DFT results

At the r2SCAN level, CsLuCdTe₃ (space group Cmcm, no. 63) shows a formation enthalpy of -1.25 eV/atom.